Pb3SnS4 [Cmmm] by PBE => volume of the conventional unit cell 425.5 Å³, number of atoms in the cell 16
K2CuAgHf2S6 [Amm2, #38] by HSE06 => volume of the conventional unit cell 533.7 Å³, number of formula units Z 2
Zn2Ga3In3 [C2/m, #12] by r2SCAN => volume of the conventional unit cell 323.5 Å³, number of atoms in the cell 16, volume per atom 20.22 Å³
BaSr3Mg2As2P2 [Cm, #8] by PET-OMAD-S (machine-learned potential) => volume of the conventional unit cell 562.2 Å³, number of formula units Z 2
Nb3Co2Cu [P-3m1] by r2SCAN => volume of the conventional unit cell (Z = 1) 85.23 Å³
K2MgSi2O6 [I-42m, #121] by r2SCAN => volume of the conventional unit cell (Z = 4) 638.4 Å³
RhNi2Cu2Al5 [P4mm, #99] by vdW-DF-cx => volume of the conventional unit cell (10 atoms) 126.0 Å³
CrBe2 [P63/mmc] by PBEsol => volume of the conventional unit cell 104.2 Å³, number of formula units Z 4